* delta-Al₃Ni₂: r²SCAN average linear thermal expansion coefficient at 100 K 4.2 10⁻⁶/K, average linear thermal expansion coefficient at 200 K 8.3 10⁻⁶/K, average linear thermal expansion coefficient at 300 K 9.8 10⁻⁶/K, average linear thermal expansion coefficient at 400 K 10.4 10⁻⁶/K, average linear thermal expansion coefficient at 500 K 10.7 10⁻⁶/K, average linear thermal expansion coefficient at 700 K 11.0 10⁻⁶/K
* GaHf₂Sb₃ in P4̄m2, at p = 6 GPa: PBEsol electronic density of states near the Fermi level (within about 0.2 eV) 0.340 states/eV per atom